Calculated properties

DFT-HSE06 run on KGeF₆ in R3̄m finished: theoretical Eg (one spin channel) = 9.47 eV
DFT-HSE06 run on Sr₂CoFeO₆ in I4/mmm finished: theoretical Eg (one spin channel) = 1.69 eV
DFT-HSE06 run on NaAg2MnBr6 in R3 finished: theoretical Eg (one spin channel) = 3.74 eV
DFT-HSE06 run on Sr2Rh2O7 in Fd-3m finished: theoretical Eg (one spin channel) = 2.61 eV
DFT-HSE06 run on Nd₅Mn₂O₁₂ in C2/m (remark: 4f levels left out) finished: theoretical Eg (one spin channel) = 4.04 eV
DFT-HSE06 run on Co₃Ta₂S₈ in Pbam finished: theoretical Eg (one spin channel) = 0.98 eV
DFT-HSE06 run on Rb₂Ni₃RhF₁₂ in R3̄m finished: theoretical Eg (one spin channel) = 4.61 eV
DFT-HSE06 run on MgV8O20 in Pm finished: theoretical Eg (one spin channel) = 3.03 eV
DFT-HSE06 run on Ni₅MnO₄(BO₃)₂ in Pmc2₁ finished: theoretical Eg (one spin channel) = 3.76 eV
DFT-HSE06 run on Mn2CrTe4 in Imma finished: theoretical Eg (one spin channel) = 1.11 eV
DFT-HSE06 run on V₄O₉ in Pnma finished: theoretical Eg (one spin channel) = 4.13 eV
DFT-HSE06 run on 6H-perovskite Ba₃TiIr₂O₉ finished: theoretical Eg (one spin channel) = 3.48 eV